AuVZr2 (space group P4/mmm, tetragonal) | r2SCAN | ε″ (interband, 0.5 eV): 68 | ε″ (interband, 0.75 eV): 40 | ε″ (interband, 1 eV): 26 | ε″ (interband, 1.25 eV): 24 | ε″ (interband, 1.5 eV): 22 | ε″ (interband, 2 eV): 22